Computed values

| Crystal | Space group | Case | Theory | Remark | Result |
|---|---|---|---|---|---|
| Mg5Se2Te3 | I-4m2 | -0.8% uniaxial strain along [001] | TM | - | elastic strain energy 0.098 meV per atom; tension-positive uniaxial stress -0.128 GPa |
| HfZrI$_{4}$Cl$_{2}$ | C2 | +1% (001) biaxial strain | rev-vdW-DF2 | - | elastic strain energy 0.300 meV per atom; mean in-plane stress σ$_{∥}$ (positive = tensile) 0.210 GPa |
| cubic potassium tantalate | - | (110) in-plane biaxial strain of +2%, no out-of-plane cell relaxation | DFT (r2SCAN) | - | elastic strain energy 14.55 meV per atom; mean in-plane stress σ$_{∥}$ (positive = tensile) 9.129 GPa |
| TlSe-type In$_{0.5}$Ga$_{0.5}$Te | I4/mcm | (110) in-plane biaxial strain of +2%, no out-of-plane cell relaxation | DFT (r2SCAN) | - | elastic strain energy 4.847 meV per atom; mean in-plane stress σ$_{∥}$ (positive = tensile) 1.195 GPa |
| W$_{3}$VMn$_{8}$ | P3m1 | +1.2% (0001) biaxial strain | PET-MAD-S 1.6 (machine-learned potential) | - | elastic strain energy 3.756 meV per atom; mean in-plane stress σ$_{∥}$ (positive = tensile) 4.154 GPa |
| CuAu-ordered copper indium diselenide | - | (001) in-plane biaxial strain of +3%, no out-of-plane cell relaxation | DFT (LDA) | - | elastic strain energy 17.91 meV per atom; mean in-plane stress σ$_{∥}$ (positive = tensile) 3.712 GPa |
| Cs$_{3}$AuGe$_{4}$ | Pmmn | -1.2% (001) biaxial strain | MACE-MPA-0+D3(BJ) (machine-learned potential) | - | elastic strain energy 1.242 meV per atom; mean in-plane stress σ$_{∥}$ (positive = tensile) -0.472 GPa |
| GeSb2Te4 | R3m | +1.5% shear strain between [1-100] and [0001] | optB86b-vdW | - | elastic strain energy 0.318 meV per atom; shear stress 0.228 GPa |
| Na$_{2}$Ga$_{2}$O$_{2}$SSe | Pm | -2% (001) biaxial strain | DFT-PBEsol | - | elastic strain energy 4.451 meV per atom; mean in-plane stress σ$_{∥}$ (positive = tensile) -1.901 GPa |
| In2HfSiO7 | Cm | +1.6% uniaxial strain along [001] | DFT-PBEsol | - | elastic strain energy 0.989 meV per atom; tension-positive uniaxial stress 1.655 GPa |
| PdPbI6 | R-3m | +1.5% biaxial strain in the (0001) plane | r2SCAN-L | - | elastic strain energy 0.706 meV per atom; mean in-plane stress σ$_{∥}$ (positive = tensile) 0.206 GPa |
| Cu2HgSnSe2S2 | Fmm2 | +1.6% biaxial strain in the (001) plane, other dimensions held | SevenNet-0 (machine-learned potential) | - | elastic strain energy 4.302 meV per atom; mean in-plane stress σ$_{∥}$ (positive = tensile) 1.740 GPa |
| marcasite iron disulfide | - | +1.5% (001) biaxial strain | WC | - | elastic strain energy 6.303 meV per atom; mean in-plane stress σ$_{∥}$ (positive = tensile) 5.248 GPa |
| Cd3HgSTe3 | P3m1 | -1.5% uniaxial strain along [11-20] | DFT (r2SCAN) | - | elastic strain energy 0.923 meV per atom; tension-positive uniaxial stress -0.605 GPa |
| Mn$_{3}$Ir | I4/mmm | -1.2% (001) biaxial strain | MACE-MPA-0 (machine-learned potential) | - | elastic strain energy 2.956 meV per atom; mean in-plane stress σ$_{∥}$ (positive = tensile) -3.407 GPa |
| SiSSe | Ima2 | +2% (010) biaxial strain | SCAN+rVV10 | doubtful: it relaxed to a cell whose proportions differ from the given one's by over 8% | elastic strain energy 3.314 meV per atom; mean in-plane stress σ$_{∥}$ (positive = tensile) 1.053 GPa |
| GeSiC | Imm2 | +3% [100] uniaxial strain | HSE12 | - | elastic strain energy 10.99 meV per atom; tension-positive uniaxial stress 8.137 GPa |
| hexagonal FeGe | P6/mmm | -1.2% uniaxial strain along [1-100] | PET-OMat-S (machine-learned potential) | - | elastic strain energy 1.369 meV per atom; tension-positive uniaxial stress -2.509 GPa |
| CaClI | C2/m | +1.5% [001] uniaxial strain | rVV10 | - | elastic strain energy 0.727 meV per atom; tension-positive uniaxial stress 0.457 GPa |
| Ti$_{5}$Cu$_{6}$Al | Immm | +0.8% (010) biaxial strain | CHGNet 0.3.0 (machine-learned potential) | - | elastic strain energy 0.195 meV per atom; mean in-plane stress σ$_{∥}$ (positive = tensile) 0.198 GPa |
| ferroelectric lithium tantalate | R3c | +1.5% (0001) biaxial strain | DFT (r2SCAN) | - | elastic strain energy 3.095 meV per atom; mean in-plane stress σ$_{∥}$ (positive = tensile) 3.520 GPa |
| ScInTe$_{3}$ | Cmc2$_{1}$ | uniaxially strained by -4.5% along [100], zero transverse strain | MACE-MPA-0+D3(BJ) (machine-learned potential) | - | elastic strain energy 11.59 meV per atom; tension-positive uniaxial stress -2.622 GPa |
| ordered Mg$_{0.75}$Cd$_{0.25}$O | Pmmm | +1.5% [100] uniaxial strain | DFT-PBEsol | - | elastic strain energy 1.717 meV per atom; tension-positive uniaxial stress 3.482 GPa |
| Al$_{2}$B$_{6}$N$_{5}$P$_{3}$ | P3m1 | -1% [1-100] uniaxial strain | GFN1-xTB (tight binding) | - | elastic strain energy 0.834 meV per atom; tension-positive uniaxial stress -2.970 GPa |
| Ga$_{5}$N$_{2}$As$_{2}$Sb | R3m | +2% (0001) biaxial strain | SevenNet-0 (machine-learned potential) | - | elastic strain energy 5.041 meV per atom; mean in-plane stress σ$_{∥}$ (positive = tensile) 2.060 GPa |
| TiSi2-type RuAl$_{2}$ | - | -1% (100) biaxial strain | MACE-MPA-0 (machine-learned potential) | - | elastic strain energy 3.375 meV per atom; mean in-plane stress σ$_{∥}$ (positive = tensile) -3.985 GPa |
| bismuth oxyselenide (Bi$_{2}$O$_{2}$Se) | I4/mmm | under +4.5% shear between [001] and [110] | DFT (r2SCAN) | - | elastic strain energy 1.275 meV per atom; shear stress 0.585 GPa |
| Sn2Ge5Se7 | R-3m | +1.5% biaxial strain in the (0001) plane | DFT-PBEsol | - | elastic strain energy 3.012 meV per atom; mean in-plane stress σ$_{∥}$ (positive = tensile) 1.449 GPa |
| Cs2Y2S3Te | P3m1 | -4.5% biaxial strain in the (0001) plane, other dimensions held | DFT (r2SCAN) | - | elastic strain energy 42.27 meV per atom; mean in-plane stress σ$_{∥}$ (positive = tensile) -5.245 GPa |
| Ru2B3 | P63/mmc | +2% biaxial strain in the (11-20) plane | PET-MAD-S 1.6 (machine-learned potential) | - | elastic strain energy 14.77 meV per atom; mean in-plane stress σ$_{∥}$ (positive = tensile) 12.46 GPa |
| silver thiophosphate (Ag$_{3}$PS$_{4}$) | Pmn2$_{1}$ | +1% (001) biaxial strain | DFT (LDA) | - | elastic strain energy 1.416 meV per atom; mean in-plane stress σ$_{∥}$ (positive = tensile) 1.118 GPa |
| NbPd$_{2}$ | Immm | +2.4% (001) biaxial strain | PET-OMat-S (machine-learned potential) | - | elastic strain energy 17.99 meV per atom; mean in-plane stress σ$_{∥}$ (positive = tensile) 7.254 GPa |